Simulation summary

crystal	symmetry	functional	acoustic phonons' share of the electrons' resistance, to the nearest 5% [%]	momentum relaxation time of electrons [fs]	electron mobility from full matrix elements, along the best axis [cm²/(V s)]	size of the Seebeck coefficient with 10¹⁸ electrons per cm³, by that model [μV/K]	electrons' density-of-states mass on HSE06's bands [mₑ]	acoustic phonons' share of the holes' resistance, to the nearest 5% [%]
Sc2Se2Te	Immm	PBEsol, with HSE06's band energies	5	19	86	470	1.25	5